Computed values

B2O3NH3 in R3; DFT (r2SCAN); crystal density: 1.92 g/cm³; ΔE vs. competing phases: 43 meV per atom; cohesion energy: 5.20 eV per atom
MoN2 in P6_3/mmc, no spin; r2SCAN+rVV10; crystal density: 6.75 g/cm³; cohesion energy: 4.91 eV per atom; electronic DOS g(EF): 0.224 per eV per atom
Ge3S5 in C2/c; r2SCAN+rVV10; crystal density: 2.82 g/cm³; ΔE vs. competing phases: 87 meV per atom; cohesion energy: 3.73 eV per atom
TaTi2C in Cmmm; DFT (r2SCAN); crystal density: 8.323 g/cm³; average nearest-neighbor distance: 2.114 Å; cell length a: 4.459 Å; b lattice parameter: 8.614 Å; lattice constant c: 2.999 Å; average distance from the Ta site to its 2 nearest neighbors: 2.229 Å
SrHfVO5 in C2/c; r2SCAN+U (remark: elastically unstable); crystal density: 5.82 g/cm³
LiNiGa2 in Fm-3m; r2SCAN+rVV10; crystal density: 6.92 g/cm³; ΔE vs. competing phases: 11 meV per atom; cohesion energy: 3.54 eV per atom; electronic DOS g(EF): 0.23 per eV per atom
ZnGa2Ge2O8 in Cmce; DFT (r2SCAN); crystal density: 5.82 g/cm³; ΔE vs. competing phases: 71 meV per atom; cohesion energy: 4.75 eV per atom
Ru2CuSn in Pm; DFT (r2SCAN); crystal density: 10.90 g/cm³; ΔE vs. competing phases: 85 meV per atom; cohesion energy: 4.92 eV per atom; electronic DOS g(EF): 0.46 per eV per atom
amorphous Ti67Nb17Ga9Zr7 oxide; r2SCAN+rVV10 (remark: a learned potential made the glass); volumetric mass density: 4.31 g/cm³
Ho6ZnS4 in Cmcm; r2SCAN+rVV10; crystal density: 8.08 g/cm³; ΔE vs. competing phases: -9 meV per atom; electronic DOS g(EF): 0.52 per eV per atom
InGeSb in P3_1; r2SCAN+rVV10; crystal density: 5.64 g/cm³; ΔE vs. competing phases: 89 meV per atom; cohesion energy: 3.21 eV per atom; electronic DOS g(EF): 0.01 per eV per atom
ReRu2OsIr4 in Amm2; DFT (r2SCAN); crystal density: 19.97 g/cm³; ΔE vs. competing phases: 13 meV per atom; cohesion energy: 7.20 eV per atom; electronic DOS g(EF): 0.79 per eV per atom
HfRhCu2 in I4/mmm; DFT (r2SCAN); crystal density: 11.93 g/cm³; ΔE vs. competing phases: -5 meV per atom; cohesion energy: 5.38 eV per atom; electronic DOS g(EF): 0.32 per eV per atom
SrAlSiN3 in Pmn21; r2SCAN+rVV10; crystal density: 4.22 g/cm³; ΔE vs. competing phases: 32 meV per atom; cohesion energy: 5.65 eV per atom; vs experiment: SrAlSiN3 (orthorhombic, Cmc21): density 4.145 g/cm³ (calculated from X-ray cell)
Fe4CoSn in P4/mmm; DFT (r2SCAN); crystal density: 8.55 g/cm³; ΔE vs. competing phases: 204 meV per atom; cohesion energy: 4.33 eV per atom; electronic DOS g(EF): 0.59 per eV per atom
Y4Se3SCl4 in Fmm2; HSE06+D3; crystal density: 3.697 g/cm³; average nearest-neighbor distance: 2.701 Å; cell length a: 8.055 Å; b lattice parameter: 11.08 Å; lattice constant c: 15.42 Å; mean bond length at the S site for 4-fold coordination: 2.747 Å